DFT results

BaSrPtO3 [#12], (100) facet, thickness t = 12.9 Å by HSE06 => γ_surf 0.54 J/m2
Ag2ZnSiSe4 [#82], vacancy on the Se sublattice, in the growth limit that most favours this defect by r²SCAN with HSE06 band edges => charge-state +2 formation energy (EF at the VB maximum) 0.65 eV, charge-state +1 formation energy (EF at the VB maximum) 1.55 eV, charge-state 0 formation energy (EF at the VB maximum) 1.81 eV
Lu2O3 (lutetium sesquioxide) [#167], electron carriers by r²SCAN+SOC => thermoelectric power (TEP) at 300 K with doping of 1e+18 per cubic centimetre -381 uV/K, thermoelectric power (TEP) at 300 K with doping of 1e+19 per cubic centimetre -192 uV/K, thermoelectric power (TEP) at 300 K with doping of 1e+20 per cubic centimetre -58 uV/K
CaAg4Ga2 [#136] by r2SCAN => reflectivity (450 nm) 62 %, reflectivity (550 nm) 67 %, reflectivity (633 nm) 73 %, reflectivity (650 nm) 73 %
amorphous GeO2, Ir on Ge's site, mean over sites by HSE06 (remark: this method missed its lab check; a learned potential made the glass) => vertical level position in the gap measured from EV, charge change +1 to 0 3.81 eV, vertical defect level below Ec, charge state +1 to 0 1.41 eV, vertical level position in the gap measured from EV, charge change 0 to +1 0.92 eV, vertical defect level below Ec, charge state 0 to +1 4.31 eV, vertical level position in the gap measured from EV, charge change 0 to -1 5.06 eV, vertical defect level below Ec, charge state 0 to -1 0.17 eV
Ti6PtAl2 [P-62m] by r2SCAN (remark: metallic, and in good metals electrons carry most of the heat) => ratio of bulk to shear moduli (K/G) 1.96, longitudinal speed of sound 6.15 km s⁻¹, shear-wave speed cs 3.39 km s⁻¹, average acoustic velocity 3.77 km s⁻¹, TD 439 K, glass limit of κ_lat 1.1 W/mK
Cu2CdTiS4 [#121] by LDA => volume 18.9 Å3/atom
MnFeGe2 [#123] by PET-OMat-S (machine-learned potential) => lowest zone-centre optic mode frequency (negative when imaginary) 127.3 1/cm
AgInTe2 [I-42d] by r2SCAN => lowest zone-centre optic mode frequency (negative when imaginary) 29.06 1/cm, average lattice thermal conductivity at 300 K 2.316 W/mK, basal-plane (⊥ c) lattice thermal conductivity at T = 300 K 2.243 W/mK, mean κ_lat of the monoisotopic crystal at T = 300 K 2.322 W/mK [observed: thermal conductivity = 0.8 W/(m K) (chalcopyrite, polycrystal, total thermal conductivity)]
ordered In0.75Al0.25As [#215], holes in the valence band by r²SCAN+SOC (remark: The undoped crystal's own electrons and holes change the coefficient by 10 μV/K or more up to 10¹⁸ per cm³ at 900 K, and the second set's often at heavier doping and lower temperature too. Those values hang on the gap, and on giving electrons and holes the same relaxation time. r2SCAN usually makes a gap too narrow. HSE06 gives these bands a gap of 0.93 eV) => peak τ-scaled power factor σS²/τ at 300 K under the constraint abs(S) ≥ 100 μV K⁻¹ 8.0 ×10¹⁰ W/(m K² s), peak τ-scaled power factor σS²/τ at 600 K under the constraint abs(S) ≥ 100 μV K⁻¹ 32 ×10¹⁰ W/(m K² s)
NaInNpBr6 [#163] by r²SCAN+U => formation enthalpy -1.49 eV atom⁻¹
VCoSi [#186], (11-20) facet, thickness t = 7.7 Å by r2SCAN => γ_surf 2.77 J/m2
Sr2CuAu4Si3 [P-4m2] by r2SCAN => real part of the dielectric constant at a wavelength of 633 nm -1.5, ε2 at 633 nm 15
Sc3CoCu2 [#123] by r2SCAN => volume 16.5 Å3/atom
film of Cd(0001) on C-ended MoC(0001) by r²SCAN+rVV10 => work of separation W_sep 2.01 J/m2, Wad (capped at 2γ_metal) 0.92 J/m2, equilibrium wetting angle θeq 0 degrees, interfacial separation 2.02 Å
hexagonal GST225 [#164] by HSE06+D3 => volume 29.3 Å3/atom
Au3ScO6 [#2], interstitial Au by HSE06 (remark: further charges may be stable) => (3+/2+) thermodynamic transition level above the valence band edge 0.53 eV, (3+/2+) thermodynamic transition level below the conduction band edge 2.01 eV, (2+/+) thermodynamic transition level above the valence band edge 0.88 eV, (2+/+) thermodynamic transition level below the conduction band edge 1.66 eV, (+/0) thermodynamic transition level above the valence band edge 1.08 eV, (+/0) thermodynamic transition level below the conduction band edge 1.46 eV
SrInAlTe4 [#125] by HSE06+SOC => intrinsic thermopower at 900 K with a scattering rate proportional to the density of states -709 uV/K
cubic perovskite lanthanum titanium trioxide by r²SCAN+U => spontaneous magnetization 0.18 T [observed: LaTiO3 (phase not stated): saturation moment per atom = 0.0014 μB (4.2 K, weak ferromagnet)]
YIrAs [#189] by r2SCAN => formation enthalpy -1.09 eV atom⁻¹
LaVN3 [#12], (100) facet by r2SCAN => γ_surf 0.81 J/m2
Pb2CdUO8 [#47] by r2SCAN => shear elastic modulus 46 GPa, tensile modulus 123 GPa
Sr4Pt3Ag [Pmm2] by r2SCAN => reflectivity (450 nm) 45 %, reflectivity (550 nm) 42 %, reflectivity (633 nm) 45 %, reflectivity (650 nm) 46 %
IrCo4 [#12], -2.4% strain along [100], no Poisson relaxation by PET-OMat-S (machine-learned potential) => elastic strain energy 7.315 meV atom⁻¹, uniaxial tensile stress (negative in compression) -8.356 GPa
AlIrBr6 [#5], evaluated at temperature T = 300 K by r²SCAN+rVV10 => median velocity of phonons carrying heat along the best-conducting direction 1.6 km s⁻¹, κ-weighted median phonon lifetime for transport along the most conductive direction 21 ps
BaMg5Pt2 [#71], (100) facet, thickness t = 10.8 Å by r2SCAN => average nearest-neighbor distance 2.726 Å, film thickness (nucleus to nucleus) 8.714 Å, minimum distance between any two atoms 2.580 Å
HgGaCl3 [#4] by r2SCAN => r2SCAN band gap before spin-orbit correction 3.13 eV
Sc2ZrAgO [#123] by r2SCAN => average imaginary part of the interband relative permittivity (800–2500 nm) 24
Zr2CBi [#194] by r2SCAN => intraband plasma frequency 5.42 eV, Fermi velocity vF (rms) 6.84 ×10⁵ m/s, ρλ 11.7 ×10⁻¹⁶ Ω m², minimum unscreened plasma frequency 3.27 eV, maximum Drude plasma frequency 6.22 eV, best-axis ρλ 8.80 ×10⁻¹⁶ Ω m²
ordered PbS0.4Se0.6 [#139] by PBEsol => lowest zone-centre optic mode frequency (negative when imaginary) 14.37 1/cm
P2TeSe6 [#146] by r²SCAN and r²SCAN+rVV10 => ωLO,max 468 1/cm
Sc2GeSe [C2/c] by PBEsol => volume 20.1 Å3/atom